tetragonal Cu3Ti2 (I4/mmm, #139) was studied in r2SCAN meta-GGA, where its unit cell volume (10 atoms) equals 136.4 Å³.
Nb3S4 (P63/m) was studied in SevenNet-0 (machine-learned potential), where its unit cell volume equals 276.4 Å³ and its number of atoms in the cell equals 14.
Within PET-MAD-S 1.6+D3(BJ) (machine-learned potential), fluorite-type BaBr2 (Fm-3m) is found to have a unit cell volume (Z = 4) of 451.6 Å³.
Bi6SnSe10 (R-3m) was studied in r2SCAN+rVV10, where its unit cell volume (hexagonal axes) equals 1468 Å³ and its number of atoms in the cell equals 51.
Within PET-OMat-S (machine-learned potential), Fe13Ir3 (P4/mmm) is found to have a unit cell volume of 199.8 Å³ and a number of formula units Z of 1.
LaNiSi (I41md) was studied in MACE-MPA-0 (machine-learned potential), where its unit cell volume (12 atoms) equals 246.5 Å³ and its volume per atom equals 20.54 Å³.
ZnCdTaN3 (C2/m) was studied in PET-OMAD-S (machine-learned potential), where its unit cell volume (Z = 4) equals 274.5 Å³.
Within PBE+D3(BJ), 1T-HfS2 (P-3m1, #164) is found to have a unit cell volume (Z = 1) of 64.54 Å³.
Within r2SCAN+rVV10, BaAgScSe3 (P21/m) is found to have a unit cell volume of 306.4 Å³ and a number of atoms in the cell of 12.
cubic Ce3O8Sn (Pm-3m, #221) was studied in HSE06 hybrid DFT, where its unit cell volume (Z = 1) equals 151.1 Å³ and its volume per atom equals 12.59 Å³.
Cd2WC2 (Imm2) was studied in MACE-MPA-0 (machine-learned potential) (remark: doubtful: it relaxed to a cell whose proportions differ from the given one's by over 8%), where its unit cell volume (Z = 2) equals 185.0 Å³.
Within rev-vdW-DF2, monoclinic ordered Sn0.75Ge0.25O (Cm, #8) is found to have a unit cell volume of 274.6 Å³, a number of atoms in the cell of 16 and a volume per atom of 17.17 Å³.
Within SevenNet-0 (machine-learned potential), rhombohedral AlB2LuO6 (R-3, #148) is found to have a unit cell volume (hexagonal axes) of 288.6 Å³, a number of formula units Z of 3 and a volume per atom of 9.619 Å³.
Within HSE06 hybrid DFT, FeB (Cmcm) (remark: doubtful) is found to have a unit cell volume (Z = 4) of 68.31 Å³ and a volume per atom of 8.538 Å³.
Within SevenNet-0 (machine-learned potential), W2Ru7Ir (P3m1) is found to have a unit cell volume (Z = 1) of 146.1 Å³.
Within HSE06 hybrid DFT, orthorhombic Al3CuTi2 (Cmmm, #65) is found to have a unit cell volume of 181.4 Å³ and a number of atoms in the cell of 12.
Within PET-OMat-S (machine-learned potential), orthorhombic Ba4S2Sb (Cmcm, #63) is found to have a unit cell volume (28 atoms) of 1100 Å³.
Within r2SCAN+rVV10, monoclinic CdH2O4Pb (P21/c, #14) is found to have a unit cell volume of 171.5 Å³ and a number of formula units Z of 2.
tetragonal Cs2KRbS2 (P-4m2, #115) was studied in HSE06 hybrid DFT, where its unit cell volume equals 248.5 Å³ and its number of formula units Z equals 1.
tetragonal BeCN2 (I-4m2, #119) was studied in r2SCAN meta-GGA, where its unit cell volume (8 atoms) equals 75.76 Å³ and its volume per atom equals 9.470 Å³.
monoclinic C3Ge4Si5 (Cm, #8) was studied in DFT (PBEsol), where its unit cell volume equals 445.8 Å³ and its number of atoms in the cell equals 24.
Within PET-OMat-S (machine-learned potential), monoclinic Ag3Sb11 (Cm, #8) is found to have a unit cell volume (Z = 2) of 962.7 Å³.
Within PET-OMat-S+D3(BJ) (machine-learned potential), 3R-AgInO2 is found to have a unit cell volume (hexagonal axes) of 179.9 Å³ and a number of formula units Z of 3.
Within DFT (PBE), monoclinic C4NbTa2Ti (Cm, #8) is found to have a unit cell volume (16 atoms) of 176.1 Å³.